Simulation summary

Crystal & Space group & Theory & avg. distance from Al to its 5 NNs [angstrom] \\
\hline
Ca2Ag2Al5Ga & Amm2 & r2SCAN & 2.688 \\